Computed values

compound, space group, case, functional, remark, result, lab value
trinickel silicide, "Pm-3n, no. 223", -, r2SCAN, -, formation energy -0.25 eV/atom, "Ni3Si (β', cubic, Pm-3m): formation enthalpy -35.5 kcal/mol"
Sr/amorphous HfSiO4 interface, -, -, r2SCAN, a learned potential made the glass, work function of the parted electrode 2.569 eV, -
CuLuO2, "P6_3/mmc, no. 194", -, r2SCAN, -, volume 14.5 Å³/atom, -
GeSbTe3, "P2_1/m, no. 11", -, r²SCAN+rVV10, -, bulk modulus 33 GPa, -
ordered WSe0.75Te1.25, "Cm, no. 8", -, HSE06, -, calculated smallest direct gap 1.329 eV, -
Pt2TlSe3, "P-3m1, no. 164", -, r2SCAN, -, mean Bader basin volume (Tl) 28.4 Å³; mean Bader basin volume (Pt) 19.8 Å³; mean Bader basin volume (Se) 25.7 Å³, -
Nb2P, "Pnma, no. 62", -, rev-vdW-DF2, -, density of states within about 0.4 eV of the Fermi level 0.607 states/eV per atom, -
BaSnN2, I-42d, -, r2SCAN, -, mean electron effective mass 0.32 m_e, -
AlIn2P3, "I-4m2, no. 119", -, r2SCAN, -, highest phonon frequency 435 cm-1; highest longitudinal phonon frequency at gamma 434 cm-1; mean phonon frequency 238 cm-1; Debye temperature of the mean phonon frequency 457 K; widest phonon gap 32 cm-1; zero point energy 44.3 meV/atom, -
InCu4P10, "R3m, no. 160", -, r2SCAN, -, shear modulus 41.6 GPa; Young's modulus 104 GPa; Poisson ratio 0.25; density 4.15 g/cm³; hydrostatic bulk modulus 67.1 GPa; universal anisotropy index 0.80, -
Cr5TiSe6, "P-31m, no. 162", -, MACE-MPA-0 (machine-learned potential), -, formation energy -0.40 eV/atom, -
half-Heusler TiIrSb, F-43m, -, r2SCAN, -, distance to the next valence band 0.00 eV, -
La3LiB2O8, "P-3m1, no. 164", -, r2SCAN, -, quadrupole coupling size (B) 0.387 MHz; highest NQR line (B) 0.193 MHz, -
sulfoapatite Ba10P6O24S, -, mobile electrons, r²SCAN+SOC, -, Seebeck coefficient at 300 K (doping 1e+18 per cm³) -537 μV/K; Seebeck coefficient at 300 K (doping 1e+19 per cm³) -341 μV/K; Seebeck coefficient at 300 K (doping 1e+20 per cm³) -163 μV/K; Seebeck coefficient at 300 K (doping 1e+21 per cm³) -34 μV/K, -
SnLa2CaC, "P4/mmm, no. 123", -, r2SCAN, "metallic, and in good metals electrons carry most of the heat", bulk over shear modulus 1.34; longitudinal sound speed 4.72 km/s; transverse sound speed 2.89 km/s; mean sound speed 3.19 km/s; Debye temperature 315 K; minimum lattice thermal conductivity 0.64 W/(m K), -
HgC3NH4Br2, "P-1, no. 2", -, r²SCAN+rVV10, -, nearest neighbours (H–C) 1.09 Å; nearest neighbours (N–C) 1.33 Å; nearest neighbours (Hg–Br) 2.51 Å, -